Calculated properties

Compound & Symmetry & Case & Theory & Remark & Result \\
\hline
Hf$_{4}$AlC$_{2}$S & P$\bar{6}$m2 & - & DFT-r2SCAN & - & a-axis resistivity at 300 K 16 μΩ-cm; c-axis resistivity at 300 K 41 μΩ-cm \\
NiAl (110)–Nb-terminated Nb$_{2}$AlC (0001) (211 MAX type) interface & - & - & r2SCAN+rVV10 & - & ideal work of separation 4.37 J/m^2; effective work of adhesion min(W$_{sep}$, 2γ_metal) 4.00 J/m^2; contact angle 0 °; film–substrate separation 2.22 Å \\
Zr$_{4}$InN & P2/m & - & DFT-r2SCAN & - & number of electrons in occupied 4d states per Zr atom 2.9; mean energy of the filled zirconium 4d states measured from the Fermi level -1.66 eV; number of electrons in occupied 5s states per In atom 1.1; mean energy of the filled indium 5s states measured from the Fermi level -5.90 eV; number of electrons in occupied 5p states per In atom 2.3; mean energy of the filled indium 5p states measured from the Fermi level -2.36 eV \\
Zr$_{8}$Ga$_{2}$C$_{3}$N$_{3}$ & P$\bar{3}$m1 & - & DFT-r2SCAN & - & interband imaginary permittivity ε″ at 0.5 eV 57; interband imaginary permittivity ε″ at 0.75 eV 47; interband imaginary permittivity ε″ at 1 eV 33; interband imaginary permittivity ε″ at 1.25 eV 24; interband imaginary permittivity ε″ at 1.5 eV 24; interband imaginary permittivity ε″ at 2 eV 22 \\
NiPd4Al & Cmmm & - & DFT-r2SCAN & - & magnitude of the Al quadrupole coupling constant 1.93 MHz; highest NQR transition frequency for Al 0.562 MHz \\
Mo$_{2}$OF$_{8}$ & C2/m & - & r2SCAN+U+rVV10 & elastically unstable & elastic modulus c$_{11}$ 23.1 GPa; elastic modulus c$_{12}$ 7.6 GPa; elastic modulus c$_{13}$ 22.7 GPa; elastic modulus c$_{22}$ 30.1 GPa; elastic modulus c$_{23}$ 2.3 GPa; elastic modulus c$_{33}$ 101 GPa \\
CaBiS$_{2}$F & P4/nmm & - & r2SCAN+rVV10 & - & ΔE(VB1–VB2) 0.00 eV \\
RbPbPO4 & P21/m & - & DFT-r2SCAN & - & m*$_{h}$,b 2.1 m_0; hole effective mass m$_{h}$* at 3° from [100] 2.6 m_0; hole effective mass at 3 degrees from the direction perpendicular to the ab plane 38 m_0 \\
Cu$_{6}$AuSn & P$\bar{6}$m2 & - & DFT-r2SCAN & - & lightness in the CIE L*a*b* color space 86; color coordinate a* 4; b* 10; C* 11 \\
ordered Cd$_{0.5}$Zn$_{0.5}$S$_{0.8}$Se$_{0.2}$ & Cm & neutral vacancy on the Zn sublattice (VZn) (site 4 of 5), 40-atom cell & DFT-HSE06 & doubtful: the moment doesn't fit the electron count, so bands are partly filled on this k-mesh & theoretical width of the largest electronic gap close to E$_{F}$ 1.873 eV; theoretical E$_{gap}$ (HOMO-LUMO) 0.000 eV; net μ$_{spin}$ per cell 1 Bohr magnetons; maximum spin magnetic moment on a single atom 0.307 Bohr magnetons \\
PbAs$_{2}$O$_{6}$ & P$\bar{3}$1m & native As interstitial (As$_{i}$) & r2SCAN with HSE06 band edges & - & (1+/3+) thermodynamic transition level above the valence band edge 1.47 eV; (1+/3+) thermodynamic transition level below the conduction band edge 2.39 eV; (0/1+) thermodynamic transition level above the valence band edge 2.28 eV; (0/1+) thermodynamic transition level below the conduction band edge 1.58 eV; (1-/0) thermodynamic transition level above the valence band edge 2.83 eV; (1-/0) thermodynamic transition level below the conduction band edge 1.03 eV \\
Mn$_{2}$Ir$_{9}$Rh & P4/mmm & Au at the Rh position (AuRh), 1 in 4 & DFT-r2SCAN & - & a-axis lattice constant 3.827 Å; unit-cell parameter c 11.50 Å; average distance from the dopant site to its 12 nearest neighbors 2.762 Å; volumetric strain based on volume per atom 0.458 % \\
ordered Ta$_{0.5}$Nb$_{0.5}$Mo & P4/mmm & - & SevenNet-l3i5 (machine-learned potential) & - & elastic stiffness coefficient c$_{44}$ 47.98 GPa; Poisson's ratio (Hill) 0.400; speed of sound (longitudinal, polycrystalline) 5.056 km/s; polycrystalline transverse sound velocity 2.062 km/s; θ$_{D}$ from elastic constants 270.3 K \\
TaRuPd$_{2}$ & P4/mmm & - & DFT-r2SCAN & - & density of states at the Fermi level 0.77 per eV per atom \\
Pt$_{2}$InSi$_{2}$ & C2/m & - & DFT-r2SCAN & - & density of states at the Fermi level 0.23 per eV per atom \\
Ti3InC2 & P63/mmc & - & DFT-r2SCAN & - & real part of the dielectric function at 633 nm 8.1; imaginary permittivity ε″ at 633 nm 22 \\